r²SCAN predicts that BaYO(BO3) (C2/m) has a cell volume V (28 atoms) of 390.0 Å³.

MACE-MPA-0 (machine-learned potential) gives orthorhombic HfTi₃CN₂ (Imm2) a cell volume V of 165.5 Å³, a number of atoms in the cell of 14 and a volume per atom of 11.82 Å³.

rVV10 predicts that hexagonal close-packed aluminium has a cell volume V (2 atoms) of 32.96 Å³.

PBEsol predicts that monoclinic Ti₆CN₅ (P2/m) has a cell volume V (Z = 1) of 112.8 Å³ and a volume per atom of 9.400 Å³.

PBEsol gives HfTiNb2O8 (I-42m) a cell volume V of 250.1 Å³ and a number of formula units Z of 2.

PBEsol predicts that Zn2C (P42/mnm) has a cell volume V (Z = 2) of 73.01 Å³ and a volume per atom of 12.17 Å³.

r²SCAN gives monoclinic lanthanum orthotantalate (LaTaO₄) (P2/c) a cell volume V (Z = 2) of 165.7 Å³.

SevenNet-0 (machine-learned potential) predicts that orthorhombic Hg₂Zn₃Se₅ (Imm2) has a cell volume V (20 atoms) of 528.2 Å³.